Calculated properties

r2SCAN+U run on Ca₂NpMoO₆ (space group P2₁/c) finished: EFG tensor eigenvalue Vzz for Ca = -2.85 ×10²¹ V/m², asymmetry parameter of the electric field gradient at Ca = 0.53, Ca NQCC (absolute value) = 2.81 MHz, highest-frequency Ca NQR line = 0.584 MHz, EFG tensor eigenvalue Vzz for Mo = 1.42 ×10²¹ V/m², asymmetry parameter of the electric field gradient at Mo = 0.63
r²SCAN run on Na₃VO₃Se (space group R3c) finished: EFG tensor eigenvalue Vzz for Se = 12.4 ×10²¹ V/m², asymmetry parameter of the electric field gradient at Se = 0.00
r2SCAN+rVV10 run on SbOSe (space group C2) finished: EFG tensor eigenvalue Vzz for Sb = -30.1 ×10²¹ V/m², asymmetry parameter of the electric field gradient at Sb = 0.15, Sb NQCC (absolute value) = 396 MHz, highest-frequency Sb NQR line = 118 MHz, EFG tensor eigenvalue Vzz for O = 8.49 ×10²¹ V/m², asymmetry parameter of the electric field gradient at O = 0.68
r2SCAN+rVV10 run on NbNiS₂ (space group P2₁/c) finished: EFG tensor eigenvalue Vzz for Ni = -2.89 ×10²¹ V/m², asymmetry parameter of the electric field gradient at Ni = 0.75, Ni NQCC (absolute value) = 11.3 MHz, highest-frequency Ni NQR line = 6.18 MHz, EFG tensor eigenvalue Vzz for Nb = 8.56 ×10²¹ V/m², asymmetry parameter of the electric field gradient at Nb = 0.71
r²SCAN run on ordered YZn₂Ga₁.₅Al₀.₅ (space group P4̄m2) finished: EFG tensor eigenvalue Vzz for Y = 4.24 ×10²¹ V/m², asymmetry parameter of the electric field gradient at Y = 0.24, EFG tensor eigenvalue Vzz for Al = -2.18 ×10²¹ V/m², asymmetry parameter of the electric field gradient at Al = 0.00, Al NQCC (absolute value) = 7.74 MHz, highest-frequency Al NQR line = 2.32 MHz
r2SCAN+rVV10 run on NaGaSeS (space group Cc) finished: EFG tensor eigenvalue Vzz for Na = 0.83 ×10²¹ V/m², asymmetry parameter of the electric field gradient at Na = 0.73, Na NQCC (absolute value) = 2.10 MHz, highest-frequency Na NQR line = 1.14 MHz, EFG tensor eigenvalue Vzz for Ga = 4.14 ×10²¹ V/m², asymmetry parameter of the electric field gradient at Ga = 0.22
r²SCAN run on Fr5Rb3F8 (space group R-3m) finished: EFG tensor eigenvalue Vzz for Rb = 2.04 ×10²¹ V/m², asymmetry parameter of the electric field gradient at Rb = 0.87, Rb NQCC (absolute value) = 6.59 MHz, highest-frequency Rb NQR line = 3.69 MHz
r²SCAN run on Hf₂CoPdCu₂Al₂ (space group P4̄m2) finished: EFG tensor eigenvalue Vzz for Hf = 1.03 ×10²¹ V/m², asymmetry parameter of the electric field gradient at Hf = 0.81, Hf NQCC (absolute value) = 83.8 MHz, highest-frequency Hf NQR line = 16.7 MHz, EFG tensor eigenvalue Vzz for Co = 0.34 ×10²¹ V/m², asymmetry parameter of the electric field gradient at Co = 0.15
r²SCAN run on Zr2Co3Cu4 (space group Fmmm) finished: EFG tensor eigenvalue Vzz for Zr = 1.39 ×10²¹ V/m², asymmetry parameter of the electric field gradient at Zr = 0.22, Zr NQCC (absolute value) = 5.93 MHz, highest-frequency Zr NQR line = 1.76 MHz, EFG tensor eigenvalue Vzz for Cu = -3.23 ×10²¹ V/m², asymmetry parameter of the electric field gradient at Cu = 0.76
r²SCAN run on BaLaMgNbO₆ (space group F4̄3m) finished: EFG tensor eigenvalue Vzz for Ba = 0.00 ×10²¹ V/m², EFG tensor eigenvalue Vzz for La = 0.00 ×10²¹ V/m², EFG tensor eigenvalue Vzz for Mg = 0.00 ×10²¹ V/m², EFG tensor eigenvalue Vzz for Nb = 0.00 ×10²¹ V/m², EFG tensor eigenvalue Vzz for O = 3.27 ×10²¹ V/m², asymmetry parameter of the electric field gradient at O = 0.02
r2SCAN+rVV10 run on AgRhCl₄ (space group C2/m) finished: EFG tensor eigenvalue Vzz for Ag = 8.16 ×10²¹ V/m², asymmetry parameter of the electric field gradient at Ag = 0.54, EFG tensor eigenvalue Vzz for Rh = -8.33 ×10²¹ V/m², asymmetry parameter of the electric field gradient at Rh = 0.02
r²SCAN run on ScMgNi (space group Cmcm) finished: EFG tensor eigenvalue Vzz for Sc = 1.91 ×10²¹ V/m², asymmetry parameter of the electric field gradient at Sc = 0.62, Sc NQCC (absolute value) = 10.1 MHz, highest-frequency Sc NQR line = 2.08 MHz, EFG tensor eigenvalue Vzz for Mg = -1.26 ×10²¹ V/m², asymmetry parameter of the electric field gradient at Mg = 0.19
r²SCAN run on ScTiP (space group Pnma) finished: EFG tensor eigenvalue Vzz for Sc = -1.23 ×10²¹ V/m², asymmetry parameter of the electric field gradient at Sc = 0.54, Sc NQCC (absolute value) = 6.54 MHz, highest-frequency Sc NQR line = 1.36 MHz, EFG tensor eigenvalue Vzz for Ti = 1.06 ×10²¹ V/m², asymmetry parameter of the electric field gradient at Ti = 0.60
r²SCAN run on Sc₂TaAg (space group P4/mmm) finished: EFG tensor eigenvalue Vzz for Sc = -1.08 ×10²¹ V/m², asymmetry parameter of the electric field gradient at Sc = 0.00, Sc NQCC (absolute value) = 5.73 MHz, highest-frequency Sc NQR line = 1.23 MHz, EFG tensor eigenvalue Vzz for Ta = 7.90 ×10²¹ V/m², asymmetry parameter of the electric field gradient at Ta = 0.00
r²SCAN run on Ta₂Nb₂C₃ (space group C2/m) finished: EFG tensor eigenvalue Vzz for Ta = -17.8 ×10²¹ V/m², asymmetry parameter of the electric field gradient at Ta = 0.08, Ta NQCC (absolute value) = 1364 MHz, highest-frequency Ta NQR line = 292 MHz, EFG tensor eigenvalue Vzz for Nb = 1.78 ×10²¹ V/m², asymmetry parameter of the electric field gradient at Nb = 0.15
r²SCAN run on Ni₁₂Sn₃Bi (space group P4/mmm) finished: EFG tensor eigenvalue Vzz for Bi = 6.85 ×10²¹ V/m², asymmetry parameter of the electric field gradient at Bi = 0.00, Bi NQCC (absolute value) = 69.9 MHz, highest-frequency Bi NQR line = 11.6 MHz
r2SCAN+rVV10 run on Cs2RbHgCl5 (space group Cmc21) finished: EFG tensor eigenvalue Vzz for Rb = 5.09 ×10²¹ V/m², asymmetry parameter of the electric field gradient at Rb = 0.36, Rb NQCC (absolute value) = 16.4 MHz, highest-frequency Rb NQR line = 8.39 MHz
r²SCAN run on CaCoSi₂ (space group Cmcm) finished: EFG tensor eigenvalue Vzz for Ca = -2.77 ×10²¹ V/m², asymmetry parameter of the electric field gradient at Ca = 0.79, Ca NQCC (absolute value) = 2.73 MHz, highest-frequency Ca NQR line = 0.545 MHz, EFG tensor eigenvalue Vzz for Co = -3.43 ×10²¹ V/m², asymmetry parameter of the electric field gradient at Co = 0.24
r²SCAN run on Au4Sn3 (space group I-43d) finished: EFG tensor eigenvalue Vzz for Sn = 1.01 ×10²¹ V/m², asymmetry parameter of the electric field gradient at Sn = 0.00
r²SCAN run on MgAl4S7 (space group Pmn21) finished: EFG tensor eigenvalue Vzz for Mg = -0.58 ×10²¹ V/m², asymmetry parameter of the electric field gradient at Mg = 0.56, Mg NQCC (absolute value) = 2.79 MHz, highest-frequency Mg NQR line = 0.793 MHz
r²SCAN run on Hf2Ni3Rh3 (space group Pmmm) finished: EFG tensor eigenvalue Vzz for Hf = 2.08 ×10²¹ V/m², asymmetry parameter of the electric field gradient at Hf = 0.47, Hf NQCC (absolute value) = 170 MHz, highest-frequency Hf NQR line = 35.5 MHz
r²SCAN run on Ni2Pt2Cu (space group Immm) finished: EFG tensor eigenvalue Vzz for Ni = 1.42 ×10²¹ V/m², Ni NQCC (absolute value) = 5.57 MHz, highest-frequency Ni NQR line = 2.88 MHz, EFG tensor eigenvalue Vzz for Cu = -3.09 ×10²¹ V/m², asymmetry parameter of the electric field gradient at Cu = 0.18
r²SCAN run on Zr2Bi (space group C2/m) finished: EFG tensor eigenvalue Vzz for Bi = 8.58 ×10²¹ V/m², asymmetry parameter of the electric field gradient at Bi = 0.20, Bi NQCC (absolute value) = 87.6 MHz, highest-frequency Bi NQR line = 14.5 MHz
r²SCAN run on ordered ZrAsTe₀.₅S₀.₅ (space group Imm2) finished: EFG tensor eigenvalue Vzz for As = 22.2 ×10²¹ V/m², asymmetry parameter of the electric field gradient at As = 0.32, As NQCC (absolute value) = 167 MHz, highest-frequency As NQR line = 84.9 MHz, EFG tensor eigenvalue Vzz for Te = 13.9 ×10²¹ V/m², asymmetry parameter of the electric field gradient at Te = 0.46